Task: estimate the r2SCAN with HSE06 band edges result for AlP(110) contacted by Sc5Si3 (remark: this method failed its lab check).
Answer: barrier height Φ_Bn 0.24 eV and barrier height Φ_Bp 2.02 eV